Be2F3I (space group Cm) by r2SCAN+D3(BJ) → lowest zone-center optical phonon frequency (negative if imaginary) 48.25 cm-1
InAl4Sb5 (space group I-4) by SevenNet-l3i5 (machine-learned potential) → lowest zone-center optical phonon frequency (negative if imaginary) 56.72 cm-1
silver(I) phosphate (space group P-3m1, #164), uniaxially strained by +1% along [11-20], zero transverse strain by r²SCAN → lowest zone-center optical phonon frequency (negative if imaginary) 34.62 cm-1
WMoSn (space group I4/mmm, #139), (001) in-plane biaxial strain of -0.5% by r²SCAN → lowest zone-center optical phonon frequency (negative if imaginary) 66.63 cm-1
ordered InP₀.₇₅Sb₀.₂₅ (space group Amm2, #38), (100) in-plane biaxial strain of +0.75% by GFN1-xTB (tight binding) → lowest zone-center optical phonon frequency (negative if imaginary) -30.25 cm-1
strontium hexafluoroplumbate (space group R-3, #148), strained +2.25% in shear between [1-100] and [11-20] by PBEsol → lowest zone-center optical phonon frequency (negative if imaginary) 31.43 cm-1, average high-frequency dielectric constant 2.060, long-wavelength refractive index n∞ averaged over polarisation directions 1.435
ordered In₀.₅Al₀.₅P₀.₅Sb₀.₅ (space group R3m, #160), constrained to the InAlAsSb lattice by PBEsol → lowest zone-center optical phonon frequency (negative if imaginary) 36.47 cm-1
ordered KNa₀.₅Li₀.₅Te (space group P-4m2, #115) by PET-MAD-S 1.6 (machine-learned potential) → lowest zone-center optical phonon frequency (negative if imaginary) 59.27 cm-1
LaHS₂ (space group P2₁/m, #11), uniaxially strained by -3% along [100], zero transverse strain by HSE06 → lowest zone-center optical phonon frequency (negative if imaginary) 68.50 cm-1
Cs₂BiOF₅ (space group I4mm, #107), constrained to the Cs₂SbOF₅ lattice by PBEsol → lowest zone-center optical phonon frequency (negative if imaginary) 28.60 cm-1, average high-frequency dielectric constant 2.392, long-wavelength refractive index n∞ averaged over polarisation directions 1.547, birefringence n∥ − n⊥ relative to the optic axis 0.033
CrRu₅ (space group Cmmm, #65) by PET-OMat-S (machine-learned potential) → lowest zone-center optical phonon frequency (negative if imaginary) 84.05 cm-1
LaHg₂Zn (space group Fm-3m, #225) by PET-MAD-S 1.6 (machine-learned potential) → lowest zone-center optical phonon frequency (negative if imaginary) 76.45 cm-1
AgCuCdGeS₄ (space group I-4, #82) by PBEsol → lowest zone-center optical phonon frequency (negative if imaginary) 44.01 cm-1
BaFe₂Si (space group P6₃/mmc, #194) by r²SCAN (remark: doubtful) → lowest zone-center optical phonon frequency (negative if imaginary) 32.15 cm-1
MgYCuZn (space group F-43m, #216), constrained to the MgScCuZn lattice by PET-MAD-S 1.6 (machine-learned potential) → lowest zone-center optical phonon frequency (negative if imaginary) 124.7 cm-1
ordered Si₁.₅Ge₀.₅C₃ (space group Cm, #8), (100) in-plane biaxial strain of -1.5% by HSE06 → lowest zone-center optical phonon frequency (negative if imaginary) 172.2 cm-1
ordered Al₀.₅Ga₀.₅Te (space group Cm, #8) by rVV10 → lowest zone-center optical phonon frequency (negative if imaginary) 40.28 cm-1
Ti₃Pd₅ (space group P4/mmm, #123), (001)-plane biaxial strain: +3%, cell clamped out of plane by MEAM (force field) → lowest zone-center optical phonon frequency (negative if imaginary) 72.91 cm-1
cesium hexachlorozirconate (space group P-3m1, #164) by HSE12+SOC → lowest zone-center optical phonon frequency (negative if imaginary) 35.18 cm-1
BeCuAgGeS₄ (space group I-4, #82) by r²SCAN → lowest zone-center optical phonon frequency (negative if imaginary) 67.95 cm-1
Zr₃PdPt₂Zn₃In₃ (space group Imm2, #44), at 20 gigapascals by r²SCAN → lowest zone-center optical phonon frequency (negative if imaginary) 40.31 cm-1
FrBr₂ (space group C2/m, #12) by PET-MAD-S 1.6 (machine-learned potential) → lowest zone-center optical phonon frequency (negative if imaginary) 21.52 cm-1
CsLiSe (space group P4/nmm) by rev-vdW-DF2 → lowest zone-center optical phonon frequency (negative if imaginary) 57.26 cm-1
Pb₄Ta₂O₉ (space group P6₃/m, #176) by r²SCAN → lowest zone-center optical phonon frequency (negative if imaginary) -36.91 cm-1
AlPt₂Si₂ (space group C2/m, #12) by PBEsol → lowest zone-center optical phonon frequency (negative if imaginary) 52.46 cm-1
ordered MgTe₀.₂₅Se₀.₇₅ (space group Pm-3m, #221), (111)-plane biaxial strain: +2%, cell clamped out of plane by HSE06 → lowest zone-center optical phonon frequency (negative if imaginary) 52.72 cm-1
Ag2ZnSnS4 (space group I-4) by HSE06 → lowest zone-center optical phonon frequency (negative if imaginary) 38.80 cm-1
Ti3AlC (space group Pm-3m), +0.75% uniaxial strain along [110] by SevenNet-l3i5 (machine-learned potential) → lowest zone-center optical phonon frequency (negative if imaginary) 172.0 cm-1
NaAgC₂ (space group P4/mmm, #123) by PBEsol → lowest zone-center optical phonon frequency (negative if imaginary) 92.10 cm-1, average high-frequency dielectric constant 4.210, long-wavelength refractive index n∞ averaged over polarisation directions 2.052
ordered Mg₀.₁₂₅Zn₀.₈₇₅O (space group P3m1, #156), (0001) in-plane biaxial strain of +3% by r²SCAN → lowest zone-center optical phonon frequency (negative if imaginary) 89.59 cm-1, average high-frequency dielectric constant 4.096, long-wavelength refractive index n∞ averaged over polarisation directions 2.024
YRuPO (space group P4/nmm, #129) by PBEsol → lowest zone-center optical phonon frequency (negative if imaginary) 59.52 cm-1, phonon-limited basal-plane resistivity at 300 K 35.26 μΩ cm, e-ph resistivity at 300 K (I ∥ c) 1462 μΩ cm, EPC constant λ 0.483, electron mean free path (EMFP) at 300 K 5.772 nm
Hg₂Zn₄S₅Se (space group R3m, #160) by PET-MAD-S 1.6 (machine-learned potential) → lowest zone-center optical phonon frequency (negative if imaginary) 20.56 cm-1